Task: estimate the r2SCAN+rVV10 result for a HfS3/MoSTe heterobilayer (remark: unreliable, as it has next to no gap).
Answer: interlayer adhesion energy 18.03 meV/Å², interlayer separation 3.639 Å and interface dipole energy 0.284 eV

Q: What does r2SCAN+SOC give for TiNiSi2 (P4/nmm)?
A: The calculated VBM–CBM gap is 0.00 eV.

Task: estimate the r2SCAN+rVV10 result for Rb2NpI2Br4 (C2/m).
Answer: energy offset ΔE to the next same-spin valence band 0.13 eV

Q: What does r2SCAN give for the 99Ru Mössbauer spectrum of BaRu2In9 (P6/mmm)?
A: The Ru isomer shift relative to Ru metal is -0.56 mm/s, the Mössbauer quadrupole coupling of ruthenium is 0.30 mm/s, the EFG V_zz (Ru) is 3.93 ×10²¹ V/m² and the asymmetry parameter η of the Ru EFG tensor is 0.00.

Q: What does r2SCAN give for Ca2Rh4SnGe3 (P-4m2)?
A: The first-neighbor distance r(Rh–Ge) is 2.44 Å, the first-neighbor distance r(Rh–Sn) is 2.58 Å and the first-neighbor distance r(Ca–Rh) is 3.23 Å.

Q: What does r2SCAN+rVV10 give for Y6Rh2Te3S (C2/m)?
A: The enthalpy of formation is -1.44 eV per atom.

Q: What does r2SCAN+DMFT at 600 K with a fixed double counting give for YFe4B (P6/mmm) (double counting: fixed, bands: r2scan, kelvin: 600)?
A: The magnetic-ion character at the poorer band edge in DMFT, set to 0 if gapless or if a wide band determines the gap is 0.00 %.

Q: What does r2SCAN give for HfZr2InB (P4/mmm)?
A: The ρ × λ (worst axis) is 18.2 ×10⁻¹⁶ Ω m².

Q: What does PBEsol+DMFT give for NaMoGa2F6 (Fm-3m)?
A: The largest screened d-shell local moment in the paramagnetic phase is 2.850 μB and the largest equal-time local magnetic moment of any d shell is 2.950 μB.

Task: estimate the r2SCAN+rVV10 result for KC6HO4Cl2·2H2O (P2_1/c).
Answer: stiffness coefficient c46 2.4 GPa

Q: What does r2SCAN give for TcFe6Ge (Cmmm)?
A: The magnetization M is 2.01 Bohr magnetons per atom.

Q: What does r2SCAN give for PaSbH2 (R-3m)?
A: The volume is 14.8 Å^3/atom.

Q: What does r2SCAN give for Sc4MgRu3 (P4/mmm)?
A: The Re ε_r at 633 nm wavelength is -0.93 and the Im(ε) at 633 nm is 20.

Task: estimate the r2SCAN result for a dilute Te impurity in gamma-TiAl (remark: it replaces Al).
Answer: ΔH_sol at saturation 1.37 eV and change in volume on solute incorporation 5.9 Å³ per solute atom

Q: What does r2SCAN + spin-orbit coupling give for CrTi2F9 (C2)?
A: The m_L(Cr) with the spin axis along [1 0 −0.84] is -0.028 μB, the m_L(Ti) with the spin axis along [1 0 −0.84] is -0.015 μB, the Cr orbital magnetic moment (spin quantization axis along b) is -0.026 μB and the Ti orbital magnetic moment (spin quantization axis along b) is -0.021 μB.

Task: estimate the r2SCAN result for K3InPu2O9 (P-3m1).
Answer: net spin moment μ_S from a spin-orbit calculation 1.86 μB per formula unit